compound	space group	system	functional	adsorption energy of CO by RPBE [eV]
tetragonal CdRh2La2 (201)	P4/mbm	-	RPBE	-1.738
hexagonal ordered Hf0.25Ti0.75 (0001)	P63/mmc	slab: large	RPBE	-2.836